Calculated properties

Compound & Symmetry & Case & Theory & Result \\
\hline
La2Si2O7 & C2/m & (010) surface, ending in La over 2 O & r²SCAN & position of filled surface states above the valence band edge 0.17 eV; direction-averaged surface stress (tensile positive) 1.2 N/m \\
AgF$_8$GeLi$_2$ & Cmmm & - & HSE & calculated E$_g$ (direct) 3.08 eV \\
Bi$_4$Pd$_3$ & C2/m & - & r²SCAN & rigidity modulus 21.9 GPa; elastic modulus (E) 60.5 GPa; Poisson's ratio σ 0.38; mass per unit volume 11.6 g/cm³; B 84.0 GPa; universal anisotropy factor A$_U$ 0.89 \\
Ba$_3$NaO$_6$Pd & R$\bar{3}$c & - & r²SCAN & mean atomic spin moment of palladium including its induced spin density 0.99 Bohr magnetons \\